Li3Mn4O8 (C2/m)
functional: r2SCAN+U
volumetric mass density: 4.23 g/cm3
formation energy with respect to competing phases: 33 meV atom⁻¹

AlBF6 (Fm-3m, no. 225)
functional: PBE
volumetric mass density: 3.09 g/cm3
formation energy with respect to competing phases: 459 meV atom⁻¹
cohesion energy: 4.79 eV/atom

BaAuSb (P6_3/mmc, no. 194)
functional: r2SCAN+rVV10
volumetric mass density: 8.24 g/cm3
cohesion energy: 4.01 eV/atom
density of states at the Fermi level: 0.03 per eV per atom

Ti4Tc (I4/m)
functional: r2SCAN
volumetric mass density: 5.88 g/cm3
formation energy with respect to competing phases: 10 meV atom⁻¹
cohesion energy: 5.25 eV/atom
density of states at the Fermi level: 1.28 per eV per atom

half-Heusler LiCdAs
functional: PBEsol
volumetric mass density: 5.329 g/cm3
mean distance to the closest neighbouring atom: 2.699 Å
unit cell dimension a: 6.233 Å
mean bond length between the Cd site and its 4 nearest neighbours: 2.699 Å

Zr2VN3 (P-3m1)
functional: PBEsol
remark: doubtful
volumetric mass density: 7.146 g/cm3
mean distance to the closest neighbouring atom: 2.180 Å
unit cell dimension a: 3.135 Å
c-axis length: 7.518 Å
mean bond length between the V site and its 6 nearest neighbours: 2.122 Å

Cu2HfTe3 (C2/m, no. 12)
functional: PBE
volumetric mass density: 7.49 g/cm3
formation energy with respect to competing phases: -32 meV atom⁻¹
cohesion energy: 3.92 eV/atom

ScOF (Pca21)
functional: r2SCAN
volumetric mass density: 3.95 g/cm3
cohesion energy: 6.64 eV/atom

ThMn5 (Amm2)
functional: r2SCAN
volumetric mass density: 7.73 g/cm3
formation energy with respect to competing phases: 7 meV atom⁻¹
cohesion energy: 3.70 eV/atom
density of states at the Fermi level: 0.43 per eV per atom

CdZn3S4 (P-43m, no. 215)
functional: r2SCAN
volumetric mass density: 4.33 g/cm3
formation energy with respect to competing phases: 18 meV atom⁻¹
cohesion energy: 3.08 eV/atom

Cs2Al2Sb2O7 (P-3m1, no. 164)
functional: r2SCAN
volumetric mass density: 4.41 g/cm3
formation energy with respect to competing phases: -46 meV atom⁻¹
cohesion energy: 4.90 eV/atom

Zn2SSe (P-6m2, no. 187)
functional: r2SCAN
volumetric mass density: 5.682 g/cm3
mean distance to the closest neighbouring atom: 2.590 Å
unit cell dimension a: 3.685 Å
c-axis length: 6.010 Å
mean bond length between the Zn site and its 6 nearest neighbours: 2.605 Å